First-principles data

Rb2MoH4Br2 (I4/mmm) | DFT (r2SCAN) | volume of the unit cell: 409.4 Å³ | number of formula units Z: 2 | volume per atom: 22.74 Å³
TiNb5C6 (C2/m) | DFT (r2SCAN) | unit cell volume: 265.7 Å³ | number of atoms in the cell: 24
CsAs4N3O6 (P6/mmm) | r²SCAN+D3(BJ) | unit cell volume (Z = 1): 239.8 Å³
Na3P (Pm-3m) | DFT (r2SCAN) | unit cell volume (Z = 1): 165.0 Å³ | volume per atom: 41.26 Å³